First-principles data

Bi2GeTe4 [R-3m] by r2SCAN+D4 -> unit-cell volume (hexagonal axes, 21 atoms) 688.6 Å³
NiCoY [P$\bar{6}$m2] by r2SCAN -> unit-cell volume (3 atoms) 51.54 Å³
Ga$_4$Sb$_3$As [P$\bar{4}$3m] by r2SCAN+rVV10 -> unit-cell volume 215.2 Å³, number of formula units Z 1
CsMo3Te6 [P21/m] by r2SCAN+rVV10 -> unit-cell volume 653.0 Å³, number of atoms in the cell 20, volume per atom 32.65 Å³
Al$_4$Cu$_3$W [Cmmm] by HSE06 -> unit-cell volume 219.6 Å³, number of formula units Z 2
Hf2N [P42/mnm] by r2SCAN+rVV10 -> unit-cell volume 91.44 Å³, number of formula units Z 2, volume per atom 15.24 Å³
orthorhombic praseodymium orthoborate by r2SCAN -> unit-cell volume 240.6 Å³, number of formula units Z 4, volume per atom 12.03 Å³
Co$_3$La$_2$As$_4$ [P$\bar{4}$m2] by r2SCAN -> unit-cell volume (9 atoms) 167.3 Å³
BSeBr [P2$_1$/c] by r2SCAN+rVV10 -> unit-cell volume 302.3 Å³, number of atoms in the cell 12
PtTl$_2$Br$_4$ [P4/mmm] by r2SCAN -> unit-cell volume (Z = 1) 243.2 Å³, volume per atom 34.74 Å³
ErRh3Si2 [Imma] by r2SCAN -> unit-cell volume 373.2 Å³, number of formula units Z 4
Sn$_2$TaS$_3$Te$_3$ [Cm] by r2SCAN+D3(BJ) -> unit-cell volume 499.4 Å³, number of formula units Z 2, volume per atom 27.75 Å³
BaO (baria) [P4/nmm] by LDA -> unit-cell volume (4 atoms) 76.33 Å³
Au$_2$IBr [I4$_1$md] by SevenNet-0+D3(BJ) (machine-learned potential) -> unit-cell volume 495.2 Å³, number of formula units Z 4
Gd2Be2O4Te [C222] by PBE -> unit-cell volume (18 atoms) 255.1 Å³, volume per atom 14.17 Å³
RuMo$_4$Nb$_5$ [P4/mmm] by PBEsol -> unit-cell volume 161.6 Å³, number of formula units Z 1, volume per atom 16.16 Å³
MoNbSSe$_3$ [P3m1] by PBE+D3(BJ) -> unit-cell volume (6 atoms) 118.5 Å³
RbMgIrCl6 [P312] by r2SCAN -> unit-cell volume 255.6 Å³, number of formula units Z 1, volume per atom 28.40 Å³
Cr$_2$OSeI$_2$ [Pmm2] by rev-vdW-DF2 -> unit-cell volume (Z = 1) 142.2 Å³
RuB (ruthenium monoboride) [I4$_1$md] by revTPSS -> unit-cell volume 80.21 Å³, number of formula units Z 4
Zn$_3$Cu$_2$Ba [Cmcm] by r2SCAN -> unit-cell volume (Z = 4) 444.0 Å³, volume per atom 18.50 Å³
NaCa2PO [P4/mmm] by PBEsol -> unit-cell volume (Z = 1) 92.56 Å³
Sc2Ga3AlN6 [C2/m] by r2SCAN -> unit-cell volume 237.4 Å³, number of atoms in the cell 24
PbK$_2$O$_2$F$_2$ [I4/mmm] by r2SCAN -> unit-cell volume (Z = 2) 239.8 Å³